Crystal; Space group; System; Method; Remark; Result
LaZrIr2Zn; I-4m2; -; r2SCAN; -; "bare Drude plasma energy 3.47 eV; lowest volume plasmon energy Ep 14.02 eV; solar absorptance αs (opaque) 44 %; luminous transmittance of a 10 nm thick film 19 %; hyperbolic bandwidth 0.00 eV; mean imaginary dielectric constant ε₂ due to interband transitions at wavelengths of 800 to 2500 nm 37"
TiV2B6; P6/mmm; -; r2SCAN; -; "imaginary part of the interband dielectric function at 0.5 eV 46; imaginary part of the interband dielectric function at 0.75 eV 36; imaginary part of the interband dielectric function at 1 eV 38; imaginary part of the interband dielectric function at 1.25 eV 30; imaginary part of the interband dielectric function at 1.5 eV 21; imaginary part of the interband dielectric function at 2 eV 18"
antiperovskite Y3SnC; -; -; r2SCAN; -; "avg. on-site spring constant k of Y 123 N/m; avg. on-site spring constant k of Sn 70 N/m; avg. on-site spring constant k of C 140 N/m"
Y3Cu3Sb4; I-43d; O substitutional on Sb; r2SCAN with HSE06 band edges; -; "unpaired-electron count n_unp at a net charge of +1 0.00; unpaired-electron count n_unp at a net charge of 0 1"
Pt8Sn; I4/mmm; -; r2SCAN; -; mean imaginary dielectric constant ε₂ due to interband transitions at wavelengths of 800 to 2500 nm 48
NiZnAs; F-43m; -; HSE12; -; "average DOS within approximately ±0.2 eV of the Fermi level 0.294 states/eV per atom; average Fermi velocity 10.18 10⁵ m/s"
Zn3SeS2; Cc; neutral Zn vacancy defect, Zn-rich growth conditions; r2SCAN+rVV10; -; energy of formation 4.1 eV
ZrMn2O6; P-31m; at 5 GPa; MACE-MPA-0 (machine-learned potential); not the ground state; minimum optical phonon frequency ω_min at the Γ point (imaginary modes negative) 159.0 cm⁻¹